First-principles data

| compound | symmetry | system | method | remark | result | observed |
|---|---|---|---|---|---|---|
| VAl14 | P42/mnm | - | DFT-r2SCAN | - | formation energy relative to the convex hull 93 meV/atom; cohesive energy per atom 3.66 eV atom⁻¹; electronic DOS g(E_F) 0.42 per eV per atom; band-structure Sommerfeld coefficient γ_band 14.8 mJ/(mol K²); D_calc 2.99 g cm⁻³ | - |
| Sr2Pt4Sn3Sb | P-4m2 | - | DFT-r2SCAN | - | formation energy relative to the convex hull 37 meV/atom; cohesive energy per atom 4.71 eV atom⁻¹; electronic DOS g(E_F) 0.44 per eV per atom; band-structure Sommerfeld coefficient γ_band 10.4 mJ/(mol K²); D_calc 10.2 g cm⁻³; ΔE_f with SOC -0.812 eV atom⁻¹ | - |
| HfNbNi | Ima2 | on the lattice of TaNbNi | PBEsol+DMFT | - | electronic specific heat coefficient 7.734 mJ/(mol K²) | - |
| beta-ZrSi | - | - | DFT-PBEsol | - | lowest optical phonon frequency at Γ (imaginary shown as negative) 162.5 cm-1; direction-averaged CLTE at 300 K 7.129 ppm/°C; Gruneisen gamma at 300 K 1.532; heat capacity C_p at 300 K 44.42 J/(mol K); entropy at 298.15 K 47.42 J/(mol K) | ZrSi (phase not stated): linear thermal expansion coefficient 8.3 10⁻⁶/K |
| amorphous Ge28Sn8Te64 | - | - | r2SCAN+rVV10 | a learned potential made the glass | vibrational contribution to the entropy at 300 K 5.77 k_B per atom; ZPE 19.1 meV/atom | - |
| Ba5AlI5 | C2/m | - | r2SCAN+rVV10 | - | formation energy relative to the convex hull 39 meV/atom; cohesive energy per atom 3.48 eV atom⁻¹; electronic DOS g(E_F) 0.27 per eV per atom; band-structure Sommerfeld coefficient γ_band 7.0 mJ/(mol K²); D_calc 4.28 g cm⁻³; ΔE_f with SOC -1.456 eV atom⁻¹ | - |
| NiNbTe | P3m1 | at the lattice parameters of NiSbTe | PBEsol+DMFT | - | electronic specific heat coefficient 30.39 mJ/(mol K²) | - |
| epsilon-Fe2N | - | - | DFT-r2SCAN | - | isochoric heat capacity C_V at T = 50 K 9.6 J/(mol K); isochoric heat capacity C_V at T = 100 K 30.0 J/(mol K); isochoric heat capacity C_V at T = 200 K 52.2 J/(mol K); isochoric heat capacity C_V at T = 298 K 62.1 J/(mol K); isochoric heat capacity C_V at T = 600 K 71.1 J/(mol K); isochoric heat capacity C_V at T = 1000 K 73.5 J/(mol K) | Fe2N (orthorhombic, Pbcn): heat capacity 70.6 J/(mol K) (298 K) |
| L12 TaRh3 | - | - | PBEsol+DMFT | - | electronic specific heat coefficient 5.368 mJ/(mol K²) | - |
| Zr2TaNbGe2 | Immm | - | PBEsol+DMFT | - | electronic specific heat coefficient 6.870 mJ/(mol K²) | - |
| Ni4Au | C2/m | - | PBEsol+DMFT | - | electronic specific heat coefficient 134.15 mJ/(mol K²) | - |
| Pd4AlSi | Pnma | - | DFT-r2SCAN | - | formation energy relative to the convex hull 35 meV/atom; cohesive energy per atom 4.83 eV atom⁻¹; electronic DOS g(E_F) 0.29 per eV per atom; band-structure Sommerfeld coefficient γ_band 4.08 mJ/(mol K²); D_calc 9.13 g cm⁻³ | - |
| W5Mn3 | I4/mmm | - | PBEsol+DMFT | - | electronic specific heat coefficient 45.208 mJ/(mol K²) | - |
| Sr2AuGa4Al3 | P-4m2 | - | DFT-r2SCAN | - | formation energy relative to the convex hull 67 meV/atom; cohesive energy per atom 3.37 eV atom⁻¹; electronic DOS g(E_F) 0.27 per eV per atom; band-structure Sommerfeld coefficient γ_band 6.2 mJ/(mol K²); D_calc 5.75 g cm⁻³; ΔE_f with SOC -0.462 eV atom⁻¹ | - |
| MgNi2Si | Pnma | - | DFT-r2SCAN | - | formation energy relative to the convex hull 88 meV/atom; cohesive energy per atom 4.34 eV atom⁻¹; electronic DOS g(E_F) 0.37 per eV per atom; band-structure Sommerfeld coefficient γ_band 3.48 mJ/(mol K²); D_calc 5.39 g cm⁻³ | - |
| Mg8Zn2Ga3 | Cmmm | - | DFT-r2SCAN | - | formation energy relative to the convex hull 104 meV/atom; cohesive energy per atom 1.98 eV atom⁻¹; electronic DOS g(E_F) 0.38 per eV per atom; band-structure Sommerfeld coefficient γ_band 11.6 mJ/(mol K²); D_calc 3.25 g cm⁻³ | - |